Si4CSn3 [Pmm2] by GFN1-xTB (tight binding) => unit cell volume (8 atoms) 171.2 Å³
Y2Ti3O9 [Pnma] by HSEsol => unit cell volume (Z = 4) 636.2 Å³
CaHg2As2 [P-3m1] by DFT (r2SCAN) => cell volume (5 atoms) 123.4 Å³
Mg2Zn2Si4P3N5 [P1] by SevenNet-l3i5 (machine-learned potential) => unit-cell volume 221.7 Å³, number of formula units Z 1
Sr2Ca2Zn2P2BiSb [Cm] by hybrid DFT (HSE06) => volume of the conventional unit cell 542.3 Å³, number of atoms in the cell 20, volume per atom 27.12 Å³
YAuTi2O6 [Pmn2_1] by SevenNet-0 (machine-learned potential) => cell volume V 247.3 Å³, number of formula units Z 2, volume per atom 12.37 Å³
UFe2CSi [Cmcm] by DFT-PBEsol => unit cell volume (20 atoms) 249.8 Å³
AlB2N3 [Cm] by DFT (LDA) => unit cell volume 214.9 Å³, number of formula units Z 4, volume per atom 8.952 Å³
Co2BeAl2 [I4/mmm] by DFT-PBE => unit-cell volume 113.0 Å³, number of atoms in the cell 10, volume per atom 11.30 Å³
TiNi (nickel titanium) [P4/mmm] by DFT-PBE => cell volume (Z = 1) 27.32 Å³
FrLiCu2Cl4 [I222] by r²SCAN+rVV10 => unit cell volume (16 atoms) 442.9 Å³
tetragonal germania by optPBE-vdW => conventional cell volume 58.59 Å³, number of atoms in the cell 6